{"formula": "TaRhAu2", "sg": "I-4m2", "xc": "r2SCAN meta-GGA", "resistivity times mean free path along worst axis [×10⁻¹⁶ Ω m²]": 38.7}
{"formula": "Ag1 La5 Zn4", "sg": "P4/mmm", "xc": "r2SCAN meta-GGA", "resistivity times mean free path along worst axis [×10⁻¹⁶ Ω m²]": 23.7, "spin polarisation of current [%]": -1}
{"formula": "Sr2Pd5Si4", "sg": "Cmce", "xc": "r2SCAN meta-GGA", "resistivity times mean free path along worst axis [×10⁻¹⁶ Ω m²]": 35.4}
{"formula": "Al1 Pt5 Zr1", "sg": "P4/mmm", "xc": "r2SCAN meta-GGA", "resistivity times mean free path along worst axis [×10⁻¹⁶ Ω m²]": 41.0}
{"formula": "Ge2 Mg3 Pd1 Y3", "sg": "P-62m", "xc": "r2SCAN meta-GGA", "resistivity times mean free path along worst axis [×10⁻¹⁶ Ω m²]": 67.9}
{"formula": "Cr1 S5 Se1 Ta2", "sg": "Cm", "xc": "r²SCAN+rVV10", "resistivity times mean free path along worst axis [×10⁻¹⁶ Ω m²]": 674, "spin polarisation of current [%]": -100}
{"formula": "Au2 Si3 Y2", "sg": "Cmcm", "xc": "r2SCAN meta-GGA", "resistivity times mean free path along worst axis [×10⁻¹⁶ Ω m²]": 57.6}
{"formula": "Al1 Zn5 Zr6", "sg": "Immm", "xc": "r2SCAN meta-GGA", "resistivity times mean free path along worst axis [×10⁻¹⁶ Ω m²]": 21.4}